{"formula": "monoclinic YCuSe₂", "sg": "P2/m, monoclinic", "case": "substitutional Fe impurity at the Cu site, optimal growth conditions for forming the defect", "xc": "r²SCAN with HSE06 band edges", "formation energy (charge +2, Fermi level at VBM) [eV]": 0.23, "formation energy (charge +1, Fermi level at VBM) [eV]": 0.34, "formation energy (charge 0, Fermi level at VBM) [eV]": 1.23, "formation energy (charge -1, Fermi level at VBM) [eV]": 2.90}